First-principles data

According to PW91, strontium aluminum silicide (SrAl<sub>2</sub>Si<sub>2</sub>) (space group P-3m1) has a conventional cell volume (Z = 1) of 114.1 Å³. According to r²SCAN+rVV10, AgMnSnTe3 (space group P21/m) has a unit cell volume of 329.6 Å³ and a number of atoms in the cell of 12. According to DFT (PBEsol), Cd<sub>2</sub>HgSeTe<sub>2</sub> (space group P3m1) has a unit-cell volume of 194.5 Å³ and a number of atoms in the cell of 6. According to DFT (LDA), Hf2MoPt (space group P4/mmm) has a cell volume V of 68.74 Å³ and a number of formula units Z of 1. According to DFT (PBE), intermetallic Na<sub>5</sub>Hg<sub>2</sub> (space group Ibam) has a unit cell volume (Z = 4) of 843.9 Å³ and a volume per atom of 30.14 Å³. At the MS-B86bl level, TiAgGa (space group P63/mmc) shows a cell volume V (6 atoms) of 97.92 Å³. According to hybrid DFT (HSE06), strontium niobium oxide (SrNb<sub>2</sub>O<sub>6</sub>) (space group Pbcn) has a unit-cell volume of 484.2 Å³ and a number of formula units Z of 4. According to DFT (r2SCAN), intermetallic NpBe<sub>13</sub> (space group Fm-3c) has a volume of the unit cell (112 atoms) of 1074 Å³. At the r²SCAN+rVV10 level, MnPtTe2S (space group P-3m1) shows a unit-cell volume (Z = 2) of 234.9 Å³. According to DFT (r2SCAN), Ba2NbVS6 (space group C2/m) has a cell volume V (40 atoms) of 923.2 Å³. At the DFT (r2SCAN) level, Ba<sub>2</sub>SrAu<sub>3</sub>Zn<sub>6</sub>Ga<sub>3</sub> (space group Fmm2) shows a cell volume V (Z = 4) of 1304 Å³. According to PET-MAD-S 1.6 (machine-learned potential), BiSbS<sub>3</sub> (space group C2) (remark: doubtful: it relaxed to a cell whose proportions differ from the given one's by over 8%) has a volume of the unit cell (Z = 4) of 567.1 Å³. At the DFT (r2SCAN) level, cobalt selenide (Co<sub>3</sub>Se<sub>2</sub>) (space group P4<sub>2</sub>/nnm) shows a conventional cell volume (Z = 2) of 162.6 Å³. According to DFT (PBE), Ni (space group Fm-3m) has a cell volume V (4 atoms) of 43.57 Å³. At the DFT (PBEsol) level, Gd2Co2B3C (space group P1) shows a cell volume (8 atoms) of 103.5 Å³ and a volume per atom of 12.94 Å³. At the r²SCAN+rVV10 level, Ce<sub>2</sub>SI<sub>2</sub> (space group R-3m) shows a unit cell volume (hexagonal axes) of 494.7 Å³ and a number of atoms in the cell of 15. At the r²SCAN+rVV10 level, intermetallic Pt<sub>8</sub>Ga (space group I4/mmm) shows a volume of the conventional unit cell of 269.1 Å³ and a number of atoms in the cell of 18. According to DFT (r2SCAN), CuSi<sub>2</sub>P<sub>3</sub> (space group Imm2) has a cell volume V of 213.6 Å³ and a number of atoms in the cell of 12. At the PET-MAD-S 1.6 (machine-learned potential) level, ZrSi5N8 (space group Pm) shows a unit cell volume of 160.8 Å³, a number of formula units Z of 1 and a volume per atom of 11.49 Å³. At the SevenNet-0 (machine-learned potential) level, villiaumite (NaF) shows a volume of the unit cell of 103.5 Å³, a number of atoms in the cell of 8 and a volume per atom of 12.93 Å³. According to DFT (r2SCAN), intermetallic Mn<sub>3</sub>Sn (space group Fm-3m) (remark: not the ground state) has a unit cell volume (16 atoms) of 261.4 Å³ and a volume per atom of 16.34 Å³. According to PET-OMat-S+D3(BJ) (machine-learned potential), monoclinic InSe (space group C2/m) has a volume of the unit cell (8 atoms) of 201.8 Å³. At the DFT (r2SCAN) level, manganese scandium chromium oxide (Mn<sub>3</sub>Sc<sub>4</sub>Cr<sub>2</sub>O<sub>12</sub>) (space group I4<sub>1</sub>/amd) shows a conventional cell volume of 980.3 Å³, a number of formula units Z of 4 and a volume per atom of 11.67 Å³. According to DFT (r2SCAN), intermetallic Co<sub>8</sub>RhPt (space group P4/m) has a unit cell volume of 117.8 Å³, a number of atoms in the cell of 10 and a volume per atom of 11.78 Å³.